Computed values

- HfRhP (space group Pnma), +3% biaxial strain in the (001) plane: r²SCAN first-shell Rh bond distance (max.) 3.076 Å, relative change in the (001) interplanar spacing -2.086 %
- B19 RhMo, +2.4% uniaxial strain parallel to [010]: PBEsol first-shell Rh bond distance (max.) 2.786 Å, average strain perpendicular to the loading direction -0.535 %